Computed values

When La5AsTe4 [I4/mmm] is calculated with PBEsol with spin–orbit coupling, the T_c (μ* = 0.10) is 0.00 K and the T_c (μ* = 0.16) is 0.00 K.
When Sc5Bi4Se [I4/mmm] is calculated with PBEsol with spin–orbit coupling, the T_c (μ* = 0.10) is 0.35 K and the T_c (μ* = 0.16) is 0.00 K.
We ran DFT (r2SCAN) on LaNi4B [P6/mmm] and found that its T_c (μ* = 0.10) is 0.00 K and its T_c (μ* = 0.16) is 0.00 K.
We ran DFT (r2SCAN) on LaSn [Cmcm] and found that its T_c (μ* = 0.10) is 0.28 K and its T_c (μ* = 0.16) is 0.00 K.
When Pd2Ga3 [P-3m1] is calculated with DFT (r2SCAN), the T_c (μ* = 0.10) is 0.86 K and the T_c (μ* = 0.16) is 0.17 K.
We ran DFT (r2SCAN) on IrGe [Pnma] and found that its T_c (μ* = 0.10) is 5.2 K and its T_c (μ* = 0.16) is 3.1 K.
We ran DFT (r2SCAN) on Y2Mg2Ru [I4/mmm] and found that its T_c (μ* = 0.10) is 0.00 K and its T_c (μ* = 0.16) is 0.00 K.
We ran DFT (r2SCAN) on Nb5AlP2 [I4/mcm] and found that its T_c (μ* = 0.10) is 2.9 K and its T_c (μ* = 0.16) is 0.85 K.
We ran PBEsol with spin–orbit coupling on A15 W3Si and found that its T_c (μ* = 0.10) is 1.6 K and its T_c (μ* = 0.16) is 0.39 K.
We ran DFT (r2SCAN) on ZrTi2Ni9 [R-3m] and found that its T_c (μ* = 0.10) is 0.00 K and its T_c (μ* = 0.16) is 0.00 K.
When Y2AsS [R-3m] is calculated with DFT (r2SCAN), the T_c (μ* = 0.10) is 0.14 K and the T_c (μ* = 0.16) is 0.00 K.
When Y8Rh5C12 [C2/m] is calculated with DFT-PBEsol, the T_c (μ* = 0.10) is 1.1 K and the T_c (μ* = 0.16) is 0.32 K.
We ran DFT (r2SCAN) on NbGa3 [I4/mmm] and found that its T_c (μ* = 0.10) is 0.00 K and its T_c (μ* = 0.16) is 0.00 K.
We ran DFT (r2SCAN) on ZrGe (zirconium monogermanide) [Pnma] and found that its T_c (μ* = 0.10) is 0.00 K and its T_c (μ* = 0.16) is 0.00 K.
We ran DFT (r2SCAN) on Sr2CuO4 [I4/mmm] and found that its T_c (μ* = 0.10) is 0.00 K and its T_c (μ* = 0.16) is 0.00 K.
We ran DFT (r2SCAN) on BaNiSn3 [I4mm] and found that its T_c (μ* = 0.10) is 0.15 K and its T_c (μ* = 0.16) is 0.00 K.
When BaAl4 [I4/mmm] is calculated with DFT (r2SCAN), the T_c (μ* = 0.10) is 0.12 K and the T_c (μ* = 0.16) is 0.00 K.